First-principles data

compound, space group, system, theory, remark, CBM effective mass [m_0]
strontium lead sulfide (SrPb2S3), P-3m1, -, SCAN+rVV10, -, 0.25
KCdCO3F, P-6m2, -, GGA-PBEsol, -, 0.41
Cs2K2Au2O, C2/m, -, r²SCAN, -, 0.47
C12H9NO3S2, P-1, -, r2SCAN+rVV10, -, 5.30
Na3Ba3As2Bi, P-62m, at 1.5 gigapascals, BEEF-vdW, -, 0.13
antimony tritelluride, Pnma, -, rVV10, doubtful, 0.10
RbClF6, R-3m, -, r²SCAN, doubtful, 1.95
iron ruthenium phosphide (FeRuP4), P2/m, -, r²SCAN, -, 1.20
SrLa2Se2F4, I4/mmm, -, GGA-PBEsol, -, 0.51
C5H3AgN6, P21/c, -, r2SCAN+rVV10, -, 4.20
K2BO3, P63/mmc, -, r²SCAN, -, 7.60
scandium gallium aluminum oxide (ScGaAl2O6), R3m, -, AM05, -, 0.44
SrCaAuBi intermetallic, F-43m, -, r2SCAN+rVV10, -, 0.15
cobalt phosphoselenide, Pca21, -, TM, -, 1.77
Ta3Mo(PO4)6, R3, -, r2SCAN+U, -, 6.30
Sr2YSbO6, P21/c, -, r²SCAN, -, 0.46
barium aluminum phosphide (Ba3AlP3), Cmce, -, r2SCAN+rVV10, -, 0.76
manganic phosphate, C2/c, -, r2SCAN+U, -, 2.60
yttrium scandium gallium nitride (YScGa2N4), C2/m, -, r²SCAN, -, 0.50
cesium indium bismuth iodide (Cs2InBiI6), R3, -, optB88-vdW, -, 0.13
NaGeNO, Pmmn, -, GGA-PBEsol, -, 0.23
strontium cadmium antimonide (SrCd2Sb2), P-3m1, -, r2SCAN+rVV10, -, 0.14
MgZnNiTi3O9, P3, -, r2SCAN+U, -, 9.30
Na3BN2, P21/c, -, r²SCAN, -, 0.46
gadolinium yttrium vanadium oxide (Gd3YV4O16), C222, -, r²SCAN, -, 1.20
mercury gold fluoride (HgAuF5), P-1, -, r2SCAN+rVV10, -, 0.47
Zn2AsN3, Cmc21, -, LDA, -, 0.19
C5RuSe5, C2/c, at 8 gigapascals, HSE, -, 0.63
RbSr4(BO3)3, Ama2, -, r²SCAN, -, 0.49
ordered Al0.5Ga1.5STe2, P1, -, optB88-vdW, doubtful, 0.19
Cu2CaSnSSe3, Cm, -, HSE, -, 0.20
yttrium titanium tantalate, P-31c, -, rSCAN, doubtful, 2.12